DFT results

When Ga0.91Mg0.09Ox glass is calculated with r²SCAN+rVV10 (remark: a learned potential made the glass), the vibrational entropy at 300 K is 2.25 k_B per atom and the zero-point energy is 71.5 meV/atom.
When Ta0.89Al0.06Zr0.05Ox glass is calculated with r²SCAN+rVV10 (remark: a learned potential made the glass), the vibrational entropy at 300 K is 2.38 k_B per atom and the zero-point energy is 72.9 meV/atom.
We ran r²SCAN+rVV10 on Se0.67Ge0.33 glass (remark: a learned potential made the glass) and found that its vibrational entropy at 300 K is 4.77 k_B per atom and its zero-point energy is 28.7 meV/atom.
When Ta0.82Si0.18Ox glass is calculated with r²SCAN+rVV10 (remark: a learned potential made the glass), the vibrational entropy at 300 K is 2.36 k_B per atom and the zero-point energy is 76.8 meV/atom.
We ran r²SCAN+rVV10 on Si0.53Y0.3La0.17O1.77 glass (remark: a learned potential made the glass) and found that its vibrational entropy at 300 K is 2.18 k_B per atom and its zero-point energy is 83.5 meV/atom.
We ran r²SCAN+rVV10 on melt-quenched amorphous HfO2-Al2O3-ZrO2 (15.6 mol% Al2O3 and 12.7 mol% ZrO2, balance HfO2) (remark: a learned potential made the glass) and found that its vibrational entropy at 300 K is 2.20 k_B per atom and its zero-point energy is 73.4 meV/atom.
When amorphous Ta85Al15 oxide is calculated with r²SCAN+rVV10 (remark: a learned potential made the glass), the vibrational entropy at 300 K is 2.37 k_B per atom and the zero-point energy is 74.1 meV/atom.
We ran r²SCAN+rVV10 on Al0.62B0.2Si0.11Ca0.07O1.52 glass (remark: a learned potential made the glass) and found that its vibrational entropy at 300 K is 1.64 k_B per atom and its zero-point energy is 99.0 meV/atom.
When Si0.57K0.3P0.13O1.61 glass is calculated with r²SCAN+rVV10 (remark: a learned potential made the glass), the vibrational entropy at 300 K is 2.19 k_B per atom and the zero-point energy is 92.7 meV/atom.
When amorphous Si78B13Ca9 oxynitride with 10% N is calculated with r²SCAN+rVV10 (remark: a learned potential made the glass), the vibrational entropy at 300 K is 1.67 k_B per atom and the zero-point energy is 105 meV/atom.
When Hf0.75Si0.13Ge0.12Ox glass is calculated with r²SCAN+rVV10 (remark: a learned potential made the glass), the vibrational entropy at 300 K is 2.31 k_B per atom and the zero-point energy is 73.7 meV/atom.
We ran r²SCAN+rVV10 on amorphous Hf72Sr28 oxide (remark: a learned potential made the glass) and found that its vibrational entropy at 300 K is 2.69 k_B per atom and its zero-point energy is 62.3 meV/atom.
When Pb0.45Nb0.27Zr0.2Bi0.08O1.65 glass is calculated with r²SCAN+rVV10 (remark: a learned potential made the glass; the cells have voids), the vibrational entropy at 300 K is 3.14 k_B per atom and the zero-point energy is 57.2 meV/atom.
When Si-S glass (50 at.% S, balance Si) is calculated with r²SCAN+rVV10 (remark: a learned potential made the glass), the vibrational entropy at 300 K is 2.89 k_B per atom and the zero-point energy is 55.9 meV/atom.
We ran r²SCAN on amorphous Fe77B13Co10 (remark: a learned potential made the glass) and found that its vibrational entropy at 300 K is 3.21 k_B per atom and its zero-point energy is 44.0 meV/atom.
When Se0.35Si0.29As0.27Ge0.09 glass is calculated with r²SCAN+rVV10 (remark: a learned potential made the glass), the vibrational entropy at 300 K is 4.02 k_B per atom and the zero-point energy is 38.1 meV/atom.
When silicon magnesium oxynitride glass (Si0.64Mg0.36O1.017N0.415) is calculated with r²SCAN+rVV10 (remark: a learned potential made the glass), the vibrational entropy at 300 K is 1.61 k_B per atom and the zero-point energy is 97.0 meV/atom.
When Fe0.29Co0.28B0.26P0.17 glass is calculated with r²SCAN (remark: a learned potential made the glass), the vibrational entropy at 300 K is 2.65 k_B per atom and the zero-point energy is 56.9 meV/atom.
When Se0.38Sb0.35Te0.27 glass is calculated with r²SCAN+rVV10 (remark: a learned potential made the glass), the vibrational entropy at 300 K is 5.71 k_B per atom and the zero-point energy is 19.5 meV/atom.
We ran r²SCAN+rVV10 on TeO2-Li2O-Nb2O5 glass (molar ratio 80:15:5) (remark: a learned potential made the glass) and found that its vibrational entropy at 300 K is 2.75 k_B per atom and its zero-point energy is 63.8 meV/atom.
When Nb0.93Si0.07Ox glass is calculated with r²SCAN+rVV10 (remark: a learned potential made the glass), the vibrational entropy at 300 K is 2.32 k_B per atom and the zero-point energy is 73.5 meV/atom.
When SiB3 glass (density 2.494 g/cm³) is calculated with r²SCAN+rVV10 (remark: a learned potential made the glass), the vibrational entropy at 300 K is 1.26 k_B per atom and the zero-point energy is 103 meV/atom.
When Ti0.65Al0.35O1.82 glass is calculated with r²SCAN+rVV10 (remark: a learned potential made the glass), the vibrational entropy at 300 K is 1.88 k_B per atom and the zero-point energy is 80.3 meV/atom.
We ran r²SCAN on amorphous Fe55Co34B11 (remark: a learned potential made the glass) and found that its vibrational entropy at 300 K is 3.26 k_B per atom and its zero-point energy is 43.3 meV/atom.